{"compound": "HgPb2I4", "space_group": "C2/m, #12", "method": "DFT (PBEsol)", "unit-cell volume [Å³]": 657.1, "number of formula units Z": 2}
{"compound": "BaGeF4", "space_group": "Aem2, #39", "method": "r²SCAN+rVV10", "cell volume V (Z = 4) [Å³]": 387.4}